r²SCAN+rVV10 predicts that Cr<sub>2</sub>CuAs<sub>2</sub> (space group P-6m2, #187) has a total magnetic moment of 7.01 μB per formula unit.
DFT-r2SCAN predicts that Y<sub>2</sub>CoSi<sub>2</sub> (space group C2/m, #12) has a magnetic moment per formula unit of 1.33 μB.
DFT-r2SCAN gives Ni4BP (space group Pmc21) a total magnetic moment per formula unit of 0.00 μB.
r²SCAN+rVV10 gives Ca<sub>4</sub>Ni<sub>3</sub>C<sub>18</sub> (space group P-3m1, #164) (remark: the magnetic order is undecided) a total magnetic moment of 0.84 μB per formula unit.
DFT-r2SCAN gives LuGaGeO5 (space group Pbam) a total magnetization per formula unit of 0.00 μ_B.
rev-vdW-DF2 predicts that Ag<sub>2</sub>SeO<sub>3</sub> (space group Cm, #8) has a total spin moment of 0.00 μB per formula unit.
r²SCAN+rVV10 gives ZnP<sub>8</sub>Te (space group P2<sub>1</sub>/m, #11) a magnetic moment per formula unit of 0.00 μB.
DFT-r2SCAN predicts that BaPdIrO<sub>6</sub> (space group P312, #149) has a total magnetization per formula unit of 0.00 μ_B.